Formula	Space group	Theory	DOS at the Fermi level [per eV per atom]
ZrRh$_7$	Fm$\bar{3}$m	DFT (r2SCAN)	0.86
LaCo2BC	Cmcm	DFT (r2SCAN)	0.60
Ta$_2$PdPt	Cmmm	DFT (r2SCAN)	0.63
RhAuGe$_2$	R$\bar{3}$m	DFT (r2SCAN)	0.58
SrAgMnTe$_3$	P2$_1$/m	r²SCAN+rVV10	0.47
CaY$_2$Rh$_2$	P4/mbm	DFT (r2SCAN)	0.57
Ca2PdGe3	Fmmm	DFT (r2SCAN)	0.35
Mn$_6$Fe$_2$Co	P2$_1$/m	DFT (r2SCAN)	0.50
La$_6$SbTe$_5$	C2/m	r²SCAN+rVV10	0.61
Ta2Se3	C2/m	r²SCAN+rVV10	0.16
La$_2$RhPtIn$_4$	Amm2	DFT (r2SCAN)	0.55
YScPdCu	Amm2	DFT (r2SCAN)	0.62